First-principles data

With r2SCAN+rVV10, we obtain for C7H5N4Tl [C2/c] a volume of the unit cell of 1525 Å³ and a number of formula units Z of 8.

Calculations on Ti₄NbWAl₆ [C2/m, monoclinic] with PBEsol yield a unit cell volume of 375.7 Å³, a number of atoms in the cell of 24 and a volume per atom of 15.66 Å³.

With r2SCAN, we obtain for Ba4Zn3Ga [Pmm2] a cell volume V of 276.6 Å³ and a number of formula units Z of 1.

With r2SCAN+D3(BJ), we obtain for BaAu2F12 [P-4m2] a unit cell volume (Z = 1) of 252.9 Å³.

Calculations on BaIr2P2 [I4/mmm] with r2SCAN+rVV10 yield a volume of the conventional unit cell (10 atoms) of 197.2 Å³ and a volume per atom of 19.72 Å³.

With vdW-DF2, we obtain for cubic Laves phase HfV₂ a conventional cell volume (Z = 8) of 410.2 Å³ and a volume per atom of 17.09 Å³.

Calculations on WV₄ [I4/m, tetragonal] with r2SCAN yield a unit-cell volume of 138.2 Å³ and a number of atoms in the cell of 10.

With r2SCAN+rVV10, we obtain for Cs3KNp2Te6 [C2/m] a conventional cell volume of 998.6 Å³, a number of formula units Z of 2 and a volume per atom of 41.61 Å³.

Calculations on Cs6OSe2 [P-3m1] with HSE06 yield a unit cell volume (Z = 1) of 353.5 Å³.

Calculations on Ta2WMoN4 [P3m1] with r2SCAN yield a cell volume V of 83.09 Å³ and a number of formula units Z of 1.

Calculations on Mg₂CoCd₃ [R3̄m, rhombohedral] with r2SCAN (remark: doubtful) yield a unit cell volume (hexagonal axes, Z = 3) of 356.7 Å³.

Calculations on LaHf₂Zn₃In₆ [C2/m, monoclinic] with r2SCAN yield a volume of the unit cell of 512.7 Å³ and a number of formula units Z of 2.

Calculations on In2AlP3 [Cmc21] with r2SCAN yield a unit-cell volume of 571.8 Å³ and a number of formula units Z of 4.

Calculations on MnAg₃S₄ [I4̄2m, tetragonal] with HSE06 yield a volume of the conventional unit cell of 357.6 Å³ and a number of atoms in the cell of 16.

With MACE-MPA-0 (machine-learned potential), we obtain for ordered CdS₀.₅Te₀.₅ [R3m, rhombohedral] a unit cell volume (hexagonal axes) of 375.4 Å³, a number of atoms in the cell of 12 and a volume per atom of 31.29 Å³.

With r2SCAN, we obtain for Sc4N3 [Pm-3m] a volume of the conventional unit cell of 91.28 Å³ and a number of atoms in the cell of 7.

Calculations on NaLaTi₂O₆ [P4/mmm, tetragonal] with PBEsol yield a conventional cell volume (10 atoms) of 116.0 Å³.

With HSE06, we obtain for Ga₄PAsSb₂ [Amm2, orthorhombic] a unit cell volume of 401.5 Å³ and a number of formula units Z of 2.

With MACE-MPA-0 (machine-learned potential), we obtain for Ca4CSI2 [C2/m] a unit cell volume of 428.7 Å³, a number of atoms in the cell of 16 and a volume per atom of 26.80 Å³.

With PBEsol, we obtain for RuSi2 [Fm-3m] a cell volume V (12 atoms) of 178.3 Å³.

Calculations on Ge₄SiO₄Se₆ [I4̄, tetragonal] with r2SCAN yield a unit-cell volume of 862.5 Å³ and a number of atoms in the cell of 30.

With r2SCAN+SOC, we obtain for KBa₂AgBr₆ [R3, rhombohedral] a unit cell volume (hexagonal axes, 30 atoms) of 1151 Å³ and a volume per atom of 38.37 Å³.

Calculations on Y₂CdGe₂ [Cmmm, orthorhombic] with r2SCAN yield a unit cell volume (Z = 2) of 229.9 Å³ and a volume per atom of 22.99 Å³.

With LDA, we obtain for HfSnS₂ [R3̄m, rhombohedral] a unit cell volume (hexagonal axes, Z = 3) of 265.0 Å³.

With PBE, we obtain for B2 TiCu a conventional cell volume (2 atoms) of 29.32 Å³.

Calculations on CaVOF₄ [Fdd2, orthorhombic] with PBE+U yield a unit cell volume (112 atoms) of 1721 Å³.

With PBEsol, we obtain for Ba₂Ca₂Bi₂S [Fmmm, orthorhombic] a volume of the unit cell (28 atoms) of 989.2 Å³.

Calculations on BeV2O6 [C2] with r2SCAN+rVV10 yield a cell volume of 202.9 Å³ and a number of atoms in the cell of 18.

Calculations on YPt₂Al [R3̄m, rhombohedral] with r2SCAN yield a volume of the unit cell (hexagonal axes, 12 atoms) of 228.8 Å³.

Calculations on Mo₂N [P6₃/mmc, hexagonal] with HSE06 yield a cell volume of 70.72 Å³, a number of formula units Z of 2 and a volume per atom of 11.79 Å³.

Calculations on Tl₂CeP₂S₇ [P2₁/c, monoclinic] with r2SCAN0 yield a volume of the conventional unit cell (48 atoms) of 1266 Å³.

Calculations on ThNI [Pmmn, orthorhombic] with vdW-DF-cx yield a unit cell volume of 178.6 Å³ and a number of formula units Z of 2.